ScAl5 in Cmmm, No. 65; r2SCAN; elastic constant (C11): 153 GPa; elastic constant (C12): 58.9 GPa; elastic constant (C13): 62.2 GPa; elastic constant (C22): 140 GPa; elastic constant (C23): 72.3 GPa; elastic constant (C33): 138 GPa
VCrCo2 in P4/mmm, No. 123; r2SCAN; plasma frequency: 4.20 eV; rms Fermi velocity: 3.51 ×10⁵ m/s; resistivity times mean free path: 10.4 ×10⁻¹⁶ Ω m²; lowest plasma frequency: 4.12 eV; highest plasma frequency: 4.36 eV; resistivity times mean free path along best axis: 9.83 ×10⁻¹⁶ Ω m²
Li4TlBiO6 in C2, No. 5; r2SCAN; electrons per atom (filled shells, Bi 6p): 1.1; band centre from the valence band top (filled shells, Bi 6p): -3.68 eV; electrons per atom (filled shells, O 2p): 5.1; band centre from the valence band top (filled shells, O 2p): -1.70 eV
Ta9VO25 in I-4, No. 82, Si dopant on a vanadium site (Si_V); r²SCAN with HSE06 band edges (remark: further charges may be stable); emission width at 300 K (electron capture at charge 0): 0.76 eV
LiBi(CO3)2 in R-3, No. 148; HSE06; theoretical least direct gap: 5.35 eV; theoretical band gap with spin-orbit coupling: 4.29 eV; theoretical least direct gap with spin-orbit coupling: 4.41 eV
V4O7F5 in P1, No. 1; r²SCAN+U; formation energy: -2.54 eV/atom
ordered Mg0.4Cd0.2Zn0.4O in R-3m, No. 166, uniaxial strain ∥ [1-100]: +0.75%; BEEF-vdW; theoretical band gap: 1.44 eV
Zr5Ti3Co2Ag6 in I4mm; EAM (force field); bulk modulus: 116 GPa